First-principles data

formula & space group & method & remark & result \\
\hline
InRbBr$_{2}$ & C2/c, No. 15 & optPBE-vdW & doubtful: it relaxed to a cell whose proportions differ from the given one's by over 8% & unit cell volume (16 atoms) 637.4 Å³ \\
PtNi$_{3}$Ba$_{8}$ & R$\bar{3}$m, No. 166 & HISS & - & unit cell volume (hexagonal axes) 1615 Å³; number of formula units Z 3 \\
Nb2Si & P-62m & HSE06 & - & unit cell volume (Z = 3) 146.4 Å³; volume per atom 16.27 Å³ \\
marcasite-type RuSb$_{2}$ & - & r2SCAN & - & unit cell volume (6 atoms) 129.0 Å³ \\
Nb$_{3}$HfSi$_{2}$Sn$_{2}$ & P$\bar{6}$m2, No. 187 & PET-OMat-S (machine-learned potential) & - & unit cell volume 319.2 Å³; number of formula units Z 2; volume per atom 19.95 Å³ \\
NiCoSi$_{2}$ & Pmc2$_{1}$, No. 26 & SevenNet-0 (machine-learned potential) & - & unit cell volume (8 atoms) 95.63 Å³ \\
Cd$_{6}$HgSeTe$_{6}$ & R3m, No. 160 & PET-OMat-S+D3(BJ) (machine-learned potential) & - & unit cell volume (hexagonal axes, 42 atoms) 1425 Å³ \\
Mg3Zn5O8 & P3m1 & PBEsol & - & unit cell volume 189.1 Å³; number of formula units Z 1 \\